First-principles data

When the (Mg_Zr + Ga_Zr) complex in monoclinic ZrO2 is calculated with HSE06 (remark: the host may rearrange around Ga_Zr–Mg_Zr(-1)), the metastable E(−/2−) - E_VBM is 2.27 eV and the metastable E_CBM - E(−/2−) is 2.94 eV.

When Pbcn MgNb2O6(010) on Pnma GdAlO3(100) is calculated with r2SCAN+rVV10 with HSE06 band edges (remark: 4f levels left out), the valence band offset E_v(film) − E_v(substrate) is -1.15 eV and the conduction band offset E_c(film) − E_c(substrate) is -2.80 eV.

When Ba3FeNb2O9 (space group C2/m) is calculated with r2SCAN+U, the net spin moment is 0.00 μ_B/atom.

We ran r2SCAN on In2O3 (space group C2/m, monoclinic) and found that its frequency of the lowest Γ-point optical mode (negative values denote imaginary frequencies) is 67.15 cm⁻¹.

When SrLaTa2O3N3 (space group P1, triclinic) is calculated with r2SCAN, the strongest infrared line wavenumber is 636 cm⁻¹, the highest infrared intensity among the vibrational modes is 2775 km/mol, the sum of infrared (IR) band intensities is 22250 km/mol and the highest polar LO phonon frequency is 964 cm⁻¹.

When Ba5P2O2 (space group Ima2, orthorhombic) is calculated with r2SCAN and r2SCAN+rVV10, the highest polar LO phonon frequency is 392 cm⁻¹.

When Ta2Mn (space group I4/mcm) is calculated with r2SCAN, the G-modulus is 61 GPa and the elastic modulus is 165 GPa.

When CsLiFe2I8 (space group P-3) is calculated with r2SCAN+U+rVV10, the energy above the convex hull is 42 meV per atom, the D_calc is 4.53 g/cm3 and the formation enthalpy with spin-orbit coupling is -0.710 eV/atom.

When Ba2NiCuAs2 (space group P-6m2) is calculated with r2SCAN + spin-orbit coupling, the MCA constant is 0.051 MJ/m³ and the magnetocrystalline energy is 0.046 meV per magnetic atom.

When K3Nd2AcTe6 (space group C2/m, monoclinic) is calculated with r2SCAN+rVV10, the electron effective mass is 0.50 m0.

We ran r2SCAN on a statistically disordered mixed crystal of Mg0.9Cd0.1CN2 (space group R-3m, rhombohedral) and found that its mixing energy is 3.3 meV per atom, its regular-solution interaction parameter is 0.145 eV per shared site, its D_calc is 2.74 g/cm3 and its relative excess volume V^E/V_Vegard is 0.1 %.

When YPd2Al5 (space group Immm, orthorhombic) is calculated with r2SCAN, the CIELAB lightness L* is 81, the a* value is -2, the b* is -4 and the CIELAB chroma C* is 4.

We ran HSE06 on the MgSiAs2(110) (I-42d)/CdSiAs2(110) (I-42d) heterojunction, coincidence cell 2 (remark: this method missed its lab check) and found that its valence band offset E_v(film) − E_v(substrate) is -0.32 eV and its conduction band offset E_c(film) − E_c(substrate) is -0.03 eV.

When BaAg2Ga (space group R-3m) is calculated with MS-B86bl, the cell volume per atom is 26.9 Å3/atom.

We ran r2SCAN on Ba2TiOF6 (space group Cc) and found that its average QTAIM atomic volume of Ba is 23.1 Å^3, its average QTAIM atomic volume of Ti is 6.7 Å^3, its average QTAIM atomic volume of O is 13.7 Å^3 and its average QTAIM atomic volume of F is 14.5 Å^3.

We ran r2SCAN+rVV10 on Fm-3m KCl(110) on Pm-3m LaAlO3(110) and found that its ideal work of separation is 0.492 J/m2, its minimum atom–atom distance between film and substrate is 2.60 angstrom and its interface dipole potential is -1.70 eV.

We ran r2SCAN+rVV10 with HSE06 band edges on C on As's site in Sr2MgAs2 (space group Cmc21) (site 4a at 0 0.17 0.73, in the growth that favours it most) and found that its formation energy (E_F = E_g/2) is 1.94 eV.

We ran r2SCAN+rVV10 on C11H13BrO3 (space group C2, monoclinic) and found that its electron effective mass is 5.20 m0.

We ran HSE06 on L12 Fe3Ga (space group Pm-3m, cubic) (remark: without LO-TO splitting) and found that its top zone-centre optical mode is 288 cm⁻¹.

When HfPdFeGa (space group I-4m2, tetragonal) (shear strain of +1.2% between the [001] and [110] directions) is calculated with PBEsol, the net spin moment is 0.00 μ_B/atom.

When SrCa7Mn5Ti3O23 (space group P1, triclinic) is calculated with r2SCAN+U, the EFG tensor eigenvalue V_zz for Sr is 3.94 ×10²¹ V/m², the quadrupole asymmetry parameter for strontium is 0.61, the magnitude of e²qQ/h at the Sr site is 29.1 MHz and the frequency of the uppermost Sr NQR line is 4.70 MHz.

We ran r2SCAN on Hf3C2O (space group C2/m, monoclinic) and found that its E_f is -1.67 eV/atom.

We ran r2SCAN+D3(BJ) on Zr2TiS2Se4 (space group P3m1) (+1% biaxial strain in the (0001) plane) and found that its a is 3.709 angstrom, its cell length c is 17.95 angstrom, its D_calc is 4.741 g/cm3, its average nearest-neighbor distance ⟨d_NN⟩ is 2.610 angstrom, its distance from sulfur to the closest atom in its first coordination shell is 2.571 angstrom and its longest S–X distance (X = first-shell neighbor) is 2.572 angstrom.

When Sr2TiNbO6 (space group C2/m) is calculated with r2SCAN+U, the Drude plasma energy ħΩ_p is 3.43 eV, the rms electron group velocity at E_F is 4.95 ×10⁵ m/s, the figure of merit ρ_0λ is 20.9 ×10⁻¹⁶ Ω m², the ħω_p,min is 3.39 eV, the largest principal plasma frequency is 3.46 eV and the resistivity scaling figure of merit ρλ for the best axis is 20.6 ×10⁻¹⁶ Ω m².

We ran r2SCAN on Mg3PdGa12 (space group P4/mmm) and found that its interband ε_2 at 3 eV is 9.6 and its interband ε_2 at 5 eV is 3.2.

When NiPd6Zn (space group P4/mmm, tetragonal) is calculated with r2SCAN, the single-crystal elastic constant C11 is 212 GPa, the single-crystal elastic constant C12 is 157 GPa, the single-crystal elastic constant C13 is 160 GPa, the single-crystal elastic constant C33 is 209 GPa, the single-crystal elastic constant C44 is 77.5 GPa and the single-crystal elastic constant C66 is 72.1 GPa.

When La2Pd2Ga (space group C2/m, monoclinic) is calculated with r2SCAN, the bandwidth of hyperbolic dispersion is 0.00 eV and the mean imaginary part of the interband dielectric function from 800 to 2500 nm is 46.

When Sn2SeTe (space group Pmn21) (+2.4% uniaxial strain along [100]) is calculated with rev-vdW-DF2, the hole effective mass m_h* harmonically averaged over directions is 0.212 m0, the strain energy is 2.063 meV per atom and the tension-positive uniaxial stress is 0.915 GPa.

We ran r2SCAN on Ta2Pt3S8 (space group Pbam, orthorhombic) and found that its high-frequency dielectric constant is 10.3, its lattice contribution to the static dielectric constant is 2.22, its n is 3.21, its birefringence δ is 0.455, its reflectance R (hν < E_g) is 0.275 and its electronic polarizability α_e is 48.5 Å³ per formula unit.

We ran PET-OMat-S (machine-learned potential) on KScIn2Br6 (space group R3, rhombohedral) and found that its E_f is -1.45 eV/atom.

When TaFeRu2 (space group P4/mmm, tetragonal) is calculated with r2SCAN, the electron occupation of the 5d subshell per tantalum atom is 3.8, the band center ε_5d − E_F of occupied Ta states is -3.55 eV, the electron occupation of the 3d subshell per iron atom is 6.4, the band center ε_3d − E_F of occupied Fe states is -4.03 eV, the electron occupation of the 4d subshell per ruthenium atom is 7.4 and the band center ε_4d − E_F of occupied Ru states is -3.08 eV.

We ran r2SCAN on La4Ir2F (space group Fd-3m, cubic) and found that its E_f is -1.41 eV/atom.